Calculated properties

- Sc$_2$HfAu$_3$ (space group No. 65): DFT-r2SCAN ρλ along the worst axis 10.7 ×10⁻¹⁶ Ω m²
- SrSnSi$_3$O$_9$ (space group No. 188): DFT-r2SCAN (remark: signs depend on the cell's orientation) electronic EO coefficient r$_{22}$^el -0.31 pm/V
- AcMn$_3$Cr$_4$O$_{12}$ (space group No. 204): DFT-HSE06 theoretical bandgap energy 3.4 eV
- Ca$_2$AgI$_5$ (space group No. 12): DFT-r2SCAN theoretical bandgap energy 3.5 eV
- TiPtZn$_2$ (space group No. 225): DFT-r2SCAN calculated density 10.79 g/cm^3, energy above the convex hull of competing phases 87 meV atom⁻¹, energy of cohesion 3.83 eV per atom, density of states at the Fermi energy 0.56 per eV per atom
- FrAu (space group No. 63): DFT-r2SCAN cell volume per atom 42 Å^3/atom
- o-Fe$_7$C$_3$ (space group No. 62): BLYP elastic stiffness c33 349 GPa, elastic stiffness c44 91.2 GPa, elastic stiffness c66 29.4 GPa
- Y$_2$Zn$_5$Ga (space group No. 63): DFT-r2SCAN imaginary dielectric function ε$_2$ (interband only) at 0.5 eV 101, imaginary dielectric function ε$_2$ (interband only) at 0.75 eV 54, imaginary dielectric function ε$_2$ (interband only) at 1 eV 33, imaginary dielectric function ε$_2$ (interband only) at 1.25 eV 28, imaginary dielectric function ε$_2$ (interband only) at 1.5 eV 26, imaginary dielectric function ε$_2$ (interband only) at 2 eV 15
- FePtNi$_2$ (space group No. 22): DFT-r2SCAN near-Fermi-level density of states (DOS, window half-width ≈ 0.4 eV) 0.743 states/eV per atom, spin polarisation in the vicinity of the Fermi level -61.93 %, maximum zone-centre vibrational frequency of the computational cell 268.8 cm-1, maximum spin magnetic moment on a single atom 3.279 μ_B
- Pt2ZnIn2 (space group Immm): DFT-r2SCAN theoretical bandgap energy 0.0 eV
- NaSr$_4$SnSe$_2$S$_2$ (space group No. 13), neutral selenium monovacancy (V$_\text{Se}$): DFT-r2SCAN change in net spin moment caused by a single vacancy 0.00 μ_B
- HZO (HfZrO$_4$) (space group No. 7), complex formed by hafnium-site aluminum and oxygen-site carbon (Al$_\text{Hf}$–C$_\text{O}$), ordered arrangement of the alloy atoms: DFT-r2SCAN association energy (Al$_\text{Hf}$′ + C$_\text{O}^{•}$ ⇌ (Al$_\text{Hf}$–C$_\text{O}$)$^{×}$, positive means attraction) 1.27 eV, association energy (Al$_\text{Hf}$′ + C$_\text{O}$′′ ⇌ (Al$_\text{Hf}$–C$_\text{O}$)′′′, positive means attraction) -0.31 eV
- Rb$_2$CrF$_5$ (space group No. 62): r2SCAN+U first moment of the normalized rubidium partial phonon density of states 86 cm-1, first moment of the normalized chromium partial phonon density of states 337 cm-1, first moment of the normalized fluorine partial phonon density of states 278 cm-1
- ScCoRhGa (space group No. 216): DFT-r2SCAN cell volume per atom 14 Å^3/atom
- Sc$_2$ReSi$_2$ (space group No. 127): DFT-r2SCAN modulus of elasticity in shear 106 GPa, Young's modulus 257 GPa
- AgTeO$_4$ (space group No. 15): DFT-r2SCAN cell volume per atom 13 Å^3/atom
- LaZn$_7$ (space group No. 71): DFT-r2SCAN average QTAIM charge of La 1.50 e, average QTAIM charge of Zn -0.21 e
- FrMnMo$_2$O$_8$ (space group No. 12): r2SCAN+U splitting between the top valence band and the next same-spin band 0.94 eV
- AgBiIn4S8 (space group R3m): DFT-r2SCAN vibrational contribution to the free energy at 50 K 32 meV atom⁻¹, vibrational contribution to the free energy at 100 K 27 meV atom⁻¹, vibrational contribution to the free energy at 200 K 6 meV atom⁻¹, vibrational contribution to the free energy at 298 K -25 meV atom⁻¹, vibrational contribution to the free energy at 600 K -163 meV atom⁻¹, vibrational contribution to the free energy at 1000 K -405 meV atom⁻¹
- TlThBr$_5$ (space group No. 71): r2SCAN+rVV10 theoretical smallest direct band-gap energy E$_g$,dir 3.79 eV, theoretical E$_g$ (with SOC) 3.37 eV
- CoRh$_2$TeO$_8$ (space group No. 65): r2SCAN+U d(log moment)/d(log volume) 0.07, bulk modulus B 195 GPa
- Na2ZrSe3 (space group C2/m): MACE-MPA-0+D3(BJ) (machine-learned potential) E$_{form}$ -1.4 eV per atom
- glassy titanium aluminum zirconium oxide (Al/(Ti+Al+Zr) = 0.31, Zr/(Ti+Al+Zr) = 0.18): r2SCAN+rVV10 (remark: a learned potential made the glass; this method failed its lab check; its conductivities tend to be low) 600 K thermal conductivity by the Allen-Feldman (AF) method 1.46 W m-1 K-1
- RhZn$_7$ (space group No. 225): SG4 (remark: doubtful) near-Fermi-level density of states (DOS, window half-width ≈ 0.2 eV) 0.323 states/eV per atom
- cyclohexasulfur (sulfur), (11$\bar{2}$0) biaxial strain, ε = -1.5%: DD-r2SCANH theoretical min. direct gap 4.076 eV, median optical excitation energy 8.096 eV
- InSb$_3$Te$_6$ (space group No. 11): r2SCAN+rVV10 indium electric field gradient (V$_{zz}$) 5.06 ×10²¹ V/m², η$_Q$(In) 0.17, absolute value of the nuclear quadrupole coupling constant of indium 94.4 MHz, position of the highest-frequency peak in the indium NQR spectrum 15.7 MHz
- gallium selenate (Ga$_2$(SeO$_4$)$_3$) (space group No. 148): DFT-r2SCAN electronic contribution to the dielectric constant 3.00, ionic contribution to the dielectric constant 4.42, index of refraction (n) 1.73, optical birefringence 0.010, sub-gap reflectivity R 0.072, electronic contribution to the polarizability 22.1 Å³ per formula unit
- Ba$_4$P$_2$ClBr (space group No. 10): PET-OMAD-S+D3(BJ) (machine-learned potential) Hill-averaged shear modulus G$_H$ 17.53 GPa, Hill-averaged Young's modulus 44.54 GPa, Poisson's ratio from the Hill-averaged bulk and shear moduli 0.270, aggregate compressional wave velocity V$_P$ 3.518 km/s, polycrystalline shear wave velocity 1.974 km/s, θ$_D$^el 202.8 K
- Cs$_2$RbV$_3$F$_{12}$ (space group No. 2): r2SCAN+U net spin moment 0.3 μ_B/atom
- TiMnCoGe (space group No. 216), at T = 300 K: DFT-r2SCAN upper cut-off frequency enclosing 50% of the integrated spectral thermal conductivity κ(ω) for 100 nm grains 167 cm-1, upper cut-off frequency enclosing 90% of the integrated spectral thermal conductivity κ(ω) for 100 nm grains 275 cm-1
- Cu$_2$CdSnSe$_2$S$_2$ (space group No. 42), tin-site antimony (Sb$_\text{Sn}$), at the defect's most favorable μ limit: r2SCAN with HSE06 band edges defect formation energy at the valence band maximum (q = +1) 0.26 eV, defect formation energy at the valence band maximum (q = 0) 0.91 eV, defect formation energy at the valence band maximum (q = -1) 1.92 eV
- GaSb$_3$(PO$_4$)$_6$ (space group No. 146): DFT-r2SCAN elastic modulus c$_{15}$ -3.1 GPa